First-principles data

compound  symmetry  theory  result
cubic Sr₂GaOsO₆  Fm3̄m, #225  r²SCAN  NN Os–O separation 1.95 Å; NN Ga–O separation 1.96 Å; NN Sr–O separation 2.77 Å
monoclinic Au₃GaSn  C2/m, #12  r²SCAN  NN Au–Ga separation 2.56 Å; NN Au–Sn separation 2.80 Å
trigonal In₂ZrF₆  P3̄m1, #164  r2SCAN+rVV10  NN Zr–F separation 2.01 Å; NN In–F separation 2.29 Å
Ir2CuGa  Fm-3m  r²SCAN  NN Ir–Cu separation 2.59 Å; NN Ir–Ga separation 2.59 Å
monoclinic LaCoN₃  C2/m, #12  r²SCAN  dNN(N–N) 1.17 Å; NN Co–N separation 1.66 Å; NN La–N separation 2.43 Å
tetragonal Pt₂NiAl  I4/mmm, #139  r²SCAN  NN Pt–Al separation 2.64 Å; NN Pt–Ni separation 2.64 Å
triclinic C₁₈H₁₀N₂O  P1̄, #2  r2SCAN+rVV10  NN C–H separation 1.08 Å; NN C–N separation 1.16 Å; NN C–O separation 1.35 Å; dNN(C–C) 1.36 Å
hexagonal RbY₂InSe₄  P6̄m2, #187  r2SCAN+rVV10  NN Y–Se separation 2.87 Å; NN In–Se separation 3.27 Å; NN Rb–Se separation 3.39 Å